Compound; Symmetry; Theory; Remark; Result
amorphous Ge14Sb14As8Te64; -; r²SCAN+rVV10; "a learned potential made the glass; this method failed its lab check; its conductivities tend to be low"; "AF thermal conductivity at 100 K 0.137 W/(m K); AF thermal conductivity at 150 K 0.142 W/(m K); AF thermal conductivity at 200 K 0.144 W/(m K); AF thermal conductivity at 250 K 0.145 W/(m K); AF thermal conductivity at 400 K 0.146 W/(m K); AF thermal conductivity at 500 K 0.146 W/(m K)"
SrAg2AlSi; Imm2; DFT-r2SCAN; -; "single-crystal elastic constant C11 126 GPa; single-crystal elastic constant C12 25.9 GPa; single-crystal elastic constant C13 60.9 GPa; single-crystal elastic constant C22 126 GPa; single-crystal elastic constant C23 46.9 GPa; single-crystal elastic constant C33 115 GPa"
YPtIn5; P4/mmm; DFT-r2SCAN; -; "ε2^inter(0.5 eV) 43; ε2^inter(0.75 eV) 36; ε2^inter(1 eV) 29; ε2^inter(1.25 eV) 27; ε2^inter(1.5 eV) 25; ε2^inter(2 eV) 28"
monoclinic Ba2FeTeO6; C2/m, monoclinic; DFT-HSE06; -; "theoretical Eg (direct) 2.53 eV; theoretical energy gap including spin-orbit interaction 2.46 eV"
cubic YCu3Co4O12; Im-3, cubic; r²SCAN+U; -; "occupation n_4d per Y atom 1.1; centre of gravity of the occupied Y 4d states with respect to the top of the valence band -3.46 eV; occupation n_3d per Cu atom 9.1; centre of gravity of the occupied Cu 3d states with respect to the top of the valence band -4.04 eV; occupation n_3d per Co atom 7.1; centre of gravity of the occupied Co 3d states with respect to the top of the valence band -2.58 eV"
KMo5O13; P21; r²SCAN+U; -; "root-mean-square displacement of potassium atoms along a at 298 K 0.161 angstrom; u_rms(K) along b at 298 K 0.103 angstrom; root mean square atomic displacement (K, ∥ c, 298 K) 0.152 angstrom; root-mean-square displacement of molybdenum atoms along a at 298 K 0.067 angstrom; u_rms(Mo) along b at 298 K 0.067 angstrom; root mean square atomic displacement (Mo, ∥ c, 298 K) 0.068 angstrom"
rhombohedral Li2YAtO6; R-3, rhombohedral; DFT-r2SCAN; -; "valence-band hole effective mass within the ab plane 6.6 m_0; c-axis hole effective mass 2.7 m_0"
Sr3Mg8Zn3; Immm; DFT-r2SCAN; -; "occupation n_3d per Zn atom 10; band center ε_3d − EF of occupied Zn states -7.29 eV"